Computed values

r2SCAN gives La3Pd4Ga4 (Immm) a dip position in the reflection spectrum of 400 nm and a R at the reflectance dip of 36 %. r2SCAN predicts that Sc2ZrRu3 (P-3m1) has a dip position in the reflection spectrum of 750 nm and a R at the reflectance dip of 40 %. r2SCAN predicts that Sr2GaSi (Amm2) has a dip position in the reflection spectrum of 520 nm and a R at the reflectance dip of 38 %. r2SCAN predicts that ScNiRu2B (P4/mmm) has a dip position in the reflection spectrum of 420 nm and a R at the reflectance dip of 50 %. r2SCAN gives Ti2Rh3Ge (Cmmm) a dip position in the reflection spectrum of 670 nm and a R at the reflectance dip of 50 %. r2SCAN predicts that La2MgPd4Ga3 (P-4m2) has a dip position in the reflection spectrum of 390 nm and a R at the reflectance dip of 37 %. r2SCAN+rVV10 predicts that BaScAs (P4/nmm) has a dip position in the reflection spectrum of 670 nm and a R at the reflectance dip of 23 %. r2SCAN predicts that Sc8SbAs3Te4 (R-3m) has a dip position in the reflection spectrum of 490 nm and a R at the reflectance dip of 32 %. r2SCAN gives Ti4CP2N (P-3m1) a dip position in the reflection spectrum of 660 nm and a R at the reflectance dip of 49 %. r2SCAN predicts that La3W2N6 (I4/mmm) has a dip position in the reflection spectrum of 670 nm and a R at the reflectance dip of 14 %. r2SCAN predicts that Sc2Cu5Al5 (Pmmm) has a dip position in the reflection spectrum of 510 nm and a R at the reflectance dip of 50 %. r2SCAN predicts that Fe2Co5Ir (I4/mmm) has a dip position in the reflection spectrum of 470 nm and a R at the reflectance dip of 54 %.